YMo6Te8 (R-3) by r2SCAN+rVV10 -> Y-4d N(E_F) per eV per Y atom 0.32, Mo-4d N(E_F) per eV per Mo atom 0.77, Te-5s N(E_F) per eV per Te atom 0.015, Te-5p N(E_F) per eV per Te atom 0.36
TaRe3Be8 (P3m1) by r²SCAN -> Ta-5d N(E_F) per eV per Ta atom 0.46, Re-5d N(E_F) per eV per Re atom 0.52
CaMg6Al (Amm2) by r²SCAN -> Ca-3d N(E_F) per eV per Ca atom 0.86, Al-3p N(E_F) per eV per Al atom 0.60
MnCo10B3 (Fm-3m) by r²SCAN -> Mn-3d N(E_F) per eV per Mn atom 0.47, Co-3d N(E_F) per eV per Co atom 1.02, B-2p N(E_F) per eV per B atom 0.24
CrP (P63/mmc) by r²SCAN -> Cr-3d N(E_F) per eV per Cr atom 0.62, P-3p N(E_F) per eV per P atom 0.17
Fe3CoGa (Cm) by r²SCAN -> Fe-3d N(E_F) per eV per Fe atom 0.45, Co-3d N(E_F) per eV per Co atom 0.35, Ga-4s N(E_F) per eV per Ga atom 0.045, Ga-4p N(E_F) per eV per Ga atom 0.23
Ba3LaY2Cu6O14 (Fmm2) by r²SCAN -> Ba-5d N(E_F) per eV per Ba atom 0.008, La-5d N(E_F) per eV per La atom 0.013, La-4f N(E_F) per eV per La atom 0.004, Y-4d N(E_F) per eV per Y atom 0.002, Cu-3d N(E_F) per eV per Cu atom 0.11, O-2p N(E_F) per eV per O atom 0.051
La2Ir7 (R-3m) by r²SCAN -> La-5d N(E_F) per eV per La atom 0.27, La-4f N(E_F) per eV per La atom 0.068, Ir-5d N(E_F) per eV per Ir atom 0.94
Li8Pr7Ge10 (Cmmm) by r²SCAN -> Pr-5d N(E_F) per eV per Pr atom 0.23, Ge-4s N(E_F) per eV per Ge atom 0.006, Ge-4p N(E_F) per eV per Ge atom 0.17
Mg4InGa2 (P1) by r²SCAN -> In-5s N(E_F) per eV per In atom 0.070, In-5p N(E_F) per eV per In atom 0.53, Ga-4s N(E_F) per eV per Ga atom 0.081, Ga-4p N(E_F) per eV per Ga atom 0.46
CaMg8Rh4 (I4/mmm) by r²SCAN -> Ca-3d N(E_F) per eV per Ca atom 0.36, Rh-4d N(E_F) per eV per Rh atom 0.38
BaZnGa (P-1) by r²SCAN -> Ba-5d N(E_F) per eV per Ba atom 0.46, Zn-3d N(E_F) per eV per Zn atom 0.008, Ga-4s N(E_F) per eV per Ga atom 0.024, Ga-4p N(E_F) per eV per Ga atom 0.44
SrLa5Sn3 (P63/mcm) by r²SCAN -> Sr-4d N(E_F) per eV per Sr atom 0.42, La-5d N(E_F) per eV per La atom 0.64, La-4f N(E_F) per eV per La atom 0.076, Sn-5s N(E_F) per eV per Sn atom 0.014, Sn-5p N(E_F) per eV per Sn atom 0.15
Y2Pt4SnGe3 (P-4m2) by r²SCAN -> Y-4d N(E_F) per eV per Y atom 0.84, Pt-5d N(E_F) per eV per Pt atom 0.55, Sn-5s N(E_F) per eV per Sn atom 0.10, Sn-5p N(E_F) per eV per Sn atom 0.29, Ge-4s N(E_F) per eV per Ge atom 0.060, Ge-4p N(E_F) per eV per Ge atom 0.46
Ca2Pd15Ag2 (R-3m) by r²SCAN -> Ca-3d N(E_F) per eV per Ca atom 0.12, Pd-4d N(E_F) per eV per Pd atom 1.12, Ag-4d N(E_F) per eV per Ag atom 0.061
La3Sn2Ge2 (Immm) by r²SCAN -> La-5d N(E_F) per eV per La atom 0.57, La-4f N(E_F) per eV per La atom 0.073, Sn-5s N(E_F) per eV per Sn atom 0.025, Sn-5p N(E_F) per eV per Sn atom 0.29, Ge-4s N(E_F) per eV per Ge atom 0.037, Ge-4p N(E_F) per eV per Ge atom 0.21
VWCr (Cmcm) by r²SCAN -> V-3d N(E_F) per eV per V atom 0.46, W-5d N(E_F) per eV per W atom 0.22, Cr-3d N(E_F) per eV per Cr atom 0.34
AuRh5Se8 (F-43m) by r²SCAN -> Au-5d N(E_F) per eV per Au atom 0.13, Rh-4d N(E_F) per eV per Rh atom 0.57, Se-4p N(E_F) per eV per Se atom 0.35
CaFe6As4 (P-6m2) by r²SCAN -> Ca-3d N(E_F) per eV per Ca atom 0.19, Fe-3d N(E_F) per eV per Fe atom 0.67, As-4s N(E_F) per eV per As atom 0.012, As-4p N(E_F) per eV per As atom 0.16
V4FeRh (P4/mmm) by r²SCAN -> V-3d N(E_F) per eV per V atom 0.87, Fe-3d N(E_F) per eV per Fe atom 0.23, Rh-4d N(E_F) per eV per Rh atom 0.42
LaPtAlN (P4/nmm) by r²SCAN -> La-5d N(E_F) per eV per La atom 0.40, La-4f N(E_F) per eV per La atom 0.077, Pt-5d N(E_F) per eV per Pt atom 0.19, Al-3p N(E_F) per eV per Al atom 0.29, N-2p N(E_F) per eV per N atom 0.14
NiRhB (C2/m) by r²SCAN -> Ni-3d N(E_F) per eV per Ni atom 0.70, Rh-4d N(E_F) per eV per Rh atom 0.78, B-2p N(E_F) per eV per B atom 0.14
LaMgIn5 (P4/mmm) by r²SCAN -> La-5d N(E_F) per eV per La atom 0.37, La-4f N(E_F) per eV per La atom 0.13, In-5s N(E_F) per eV per In atom 0.087, In-5p N(E_F) per eV per In atom 0.29
Cu6Zn8Al (R-3) by r²SCAN -> Cu-3d N(E_F) per eV per Cu atom 0.072, Zn-3d N(E_F) per eV per Zn atom 0.008, Al-3p N(E_F) per eV per Al atom 0.54